BeZn3Te4 (space group I-42m), Zn self-interstitial / r2SCAN+rVV10 with HSE06 band edges (remark: further charges may be stable) / transition level ε(+2/+1) measured from the VBM: 1.11 eV / transition level ε(+2/+1) measured down from the CBM: 1.67 eV / transition level ε(+1/0) measured from the VBM: 1.42 eV / transition level ε(+1/0) measured down from the CBM: 1.36 eV / transition level ε(0/−2) measured from the VBM: 2.33 eV / transition level ε(0/−2) measured down from the CBM: 0.45 eV
VCu3Te3S (space group R3m), vacant S site / r2SCAN with HSE06 band edges / transition level ε(+1/0) measured from the VBM: 0.48 eV / transition level ε(+1/0) measured down from the CBM: 0.56 eV
LaSiP3 (space group P21/c), Se incorporated on the P sublattice, 4e (0.32, 0.71, 0.74) / r2SCAN with HSE06 band edges (remark: further charges may be stable) / transition level ε(+1/0) measured from the VBM: 1.25 eV / transition level ε(+1/0) measured down from the CBM: 0.02 eV
SnHgAg2Te2S2 (space group C2), Li incorporated on the Hg sublattice / HSE06 / transition level ε(0/−1) measured from the VBM: 0.12 eV / transition level ε(0/−1) measured down from the CBM: 0.53 eV